Calculated properties

RbAg$_2$ReBr$_8$ (P-1); r2SCAN+rVV10; unit-cell volume: 349.4 Å³; number of atoms in the cell: 12; volume per atom: 29.12 Å³
VMoSi (P-62m); r2SCAN meta-GGA; unit-cell volume: 126.2 Å³; number of formula units Z: 3
MoRh$_2$Al (P4/mmm); r2SCAN+D3(BJ)+SOC; unit-cell volume (4 atoms): 54.67 Å³; volume per atom: 13.67 Å³
Mg$_5$Zn$_2$Se$_7$ (P3m1); r2SCAN+rVV10; unit-cell volume: 297.5 Å³; number of atoms in the cell: 14
CaInZnSi$_2$ (I-4m2); HSE06 hybrid DFT; unit-cell volume (10 atoms): 212.1 Å³; volume per atom: 21.21 Å³
Te$_3$Se (C2/m); rev-vdW-DF2; unit-cell volume (8 atoms): 237.6 Å³
MgNiRh$_2$B (P4/mbm); r2SCAN meta-GGA; unit-cell volume: 241.6 Å³; number of formula units Z: 4; volume per atom: 12.08 Å³
Ti$_2$ZrC (C2/m); HSE06 hybrid DFT; unit-cell volume (Z = 2): 124.0 Å³
Ti$_5$Si (Cmmm); r2SCAN meta-GGA; unit-cell volume: 193.4 Å³; number of formula units Z: 2
CoNiCu$_4$ (Cm); EAM (force field); unit-cell volume (Z = 2): 140.4 Å³
Y$_5$CoHg$_4$ (P4/mmm); GGA-PBEsol; unit-cell volume: 232.7 Å³; number of formula units Z: 1
KNiI$_4$ (P-1); GGA-PBE; unit-cell volume: 677.7 Å³; number of formula units Z: 3
HgIn2S4 (Fd-3m); GGA-PBEsol; unit-cell volume (56 atoms): 1286 Å³
Ac$_3$Ge (P6$_3$/mmc); r2SCAN meta-GGA; unit-cell volume: 281.1 Å³; number of formula units Z: 2
Na$_4$LiF$_5$ (I4/mmm); PET-MAD-S 1.6 (machine-learned potential); unit-cell volume: 229.7 Å³; number of formula units Z: 2
InGaAlPAs$_2$ (Cm); r2SCAN meta-GGA; unit-cell volume: 284.2 Å³; number of formula units Z: 2
TaWSe$_4$ (P-6m2); rev-vdW-DF2; unit-cell volume: 128.1 Å³; number of formula units Z: 1
Ca$_2$Ru(CN)$_4$ (P-1); r2SCAN meta-GGA; unit-cell volume: 180.1 Å³; number of atoms in the cell: 11
Ti$_2$PdSb$_3$ (P-4m2); MACE-MPA-0 (machine-learned potential); unit-cell volume (6 atoms): 121.8 Å³; volume per atom: 20.30 Å³
Li$_2$TaNbO$_6$ (R-3); GGA-PBE; unit-cell volume (hexagonal axes): 324.2 Å³; number of formula units Z: 3
TiTa2NiAl8 (Fmmm); SevenNet-0 (machine-learned potential); unit-cell volume: 1487 Å³; number of atoms in the cell: 96; volume per atom: 15.49 Å³
Li$_3$Mg$_2$Zn$_7$In$_3$Se$_2$S$_{13}$ (P1); r2SCAN+rVV10; unit-cell volume: 641.4 Å³; number of formula units Z: 1
Pd$_7$Pb (I4/mmm); PET-OMAD-S (machine-learned potential); unit-cell volume (16 atoms): 247.7 Å³
SrSiO$_3$ (P-1); HSE06 hybrid DFT; unit-cell volume (30 atoms): 428.4 Å³